Computed values

According to MACE-MPA-0+D3(BJ) (machine-learned potential), Hf2TiS6 (P-3m1, trigonal) has a lowest ω_opt(Γ) (< 0 if imaginary) of 19.46 cm⁻¹.

According to HSE06+D3(BJ), ordered TaSe0.75S1.25 (P3m1, trigonal) has a lowest ω_opt(Γ) (< 0 if imaginary) of 103.7 cm⁻¹.

According to PBEsol, RbAlSbH (R3m) has a lowest ω_opt(Γ) (< 0 if imaginary) of 68.98 cm⁻¹, a direction-averaged optical dielectric constant of 7.012 and a static refractive index n(0) averaged over directions of 2.648.

At the PBEsol level, TeSeO6 (R-3) (-1.2% uniaxial strain along [0001]) shows a lowest ω_opt(Γ) (< 0 if imaginary) of 210.1 cm⁻¹.

According to rev-vdW-DF2, cubic zirconium monocarbide (+2% uniaxial strain along [111]) has a lowest ω_opt(Γ) (< 0 if imaginary) of 412.0 cm⁻¹.

According to PET-MAD-S 1.6+D3(BJ) (machine-learned potential), HfS2I2 (P-1, triclinic) has a lowest ω_opt(Γ) (< 0 if imaginary) of 52.02 cm⁻¹.

At the r2SCAN level, ordered GaP0.5Sb0.5 (R3m, rhombohedral) shows a lowest ω_opt(Γ) (< 0 if imaginary) of 41.83 cm⁻¹.

At the PBEsol level, Li2Ga2STe3 (C2, monoclinic) shows a lowest ω_opt(Γ) (< 0 if imaginary) of 52.85 cm⁻¹, a direction-averaged optical dielectric constant of 7.254 and a static refractive index n(0) averaged over directions of 2.693.